Simulation summary

Task: estimate the DD-r2SCANH with spin-orbit coupling result for Ga2SbAs (I-42d).
Answer: theoretical band gap 0.88 eV
Experimentally, GaAs0.5Sb0.5 (alloy, F-43m) has a band gap of 0.81 eV.